Compound & Symmetry & Functional & net magnetic moment μ [μ_B/atom] \\
\hline
ReHgO$_3$ & #2 & r²SCAN+rVV10 & 0.00 \\
Co$_{10}$WNb & #149 & r2SCAN & 1.16 \\